{"formula": "Mn3Ga4", "sg": "P4/mmm", "case": "neutral manganese vacancy (V_Mn), Mn-rich", "xc": "DFT (r2SCAN)", "formation energy E_f [eV]": 0.37}
{"formula": "CuAu-ordered Ga0.5Al0.5N", "sg": "P-4m2", "xc": "DFT (r2SCAN)", "powder d_eff [pm/V]": 1.85, "max. d_SHG (all polarizations parallel) [pm/V]": 2.53, "Miller's delta [pm/V]": 0.034}
{"formula": "SrSmCuS3", "sg": "Pnma", "xc": "DFT (r2SCAN)", "E_f [eV/atom]": -1.94}
{"formula": "Mg5Al", "sg": "P1", "xc": "DFT (r2SCAN)", "reflectivity at 450 nm [%]": 90, "reflectivity at 550 nm [%]": 89, "reflectivity at 633 nm [%]": 89, "reflectivity at 650 nm [%]": 89}
{"formula": "BiAlPAs", "sg": "P-4m2", "case": "on the lattice of TlAlPAs", "xc": "DFT (r2SCAN)", "mean nearest-neighbour distance [angstrom]": 2.445, "mean Bi-site bond distance (CN = 4) [angstrom]": 2.730}
{"formula": "Rb2MoOF5", "sg": "I4mm", "xc": "r2SCAN + spin-orbit coupling", "spin contribution to the magnetization [T]": 0.07}
{"formula": "Ba9Ge3N2", "sg": "P-3m1", "xc": "DFT (r2SCAN)", "CIE L*": 74, "CIELAB a*": -7, "colour coordinate b*": 9, "C* value in CIELAB color space": 12}
{"formula": "Y2Pd3Ag2", "sg": "C2/m", "xc": "DFT (r2SCAN)", "ε2 at 3 eV excluding the intraband (Drude) term": 11, "ε2 at 5 eV excluding the intraband (Drude) term": 6.6}
{"formula": "ordered NiAl0.75In1.25", "sg": "P-43m", "xc": "DFT (r2SCAN)", "atomic volume [A^3/atom]": 17.8}
{"formula": "BaNiC2", "sg": "Amm2", "case": "at 600 K", "xc": "DFT (r2SCAN)", "50% thermal conductivity accumulation frequency at 100 nm grain size [cm⁻¹]": 91, "90% thermal conductivity accumulation frequency at 100 nm grain size [cm⁻¹]": 303}
{"formula": "CuMg4Al9Si9O36", "sg": "P2", "xc": "DFT (r2SCAN)", "Pugh's ductility index (B/G)": 2.38, "longitudinal wave speed cL [km/s]": 8.71, "transverse speed of sound [km/s]": 4.52, "mean sound speed [km/s]": 5.06, "characteristic Debye temperature Θ [K]": 638, "minimum phonon thermal conductivity [W/(m K)]": 1.8}
{"formula": "Y7Pd2Se2(010) surface", "sg": "Imm2", "case": "terminated by half a layer of YSe2 over Y", "xc": "DFT (r2SCAN)", "surface energy γ [J/m²]": 0.85}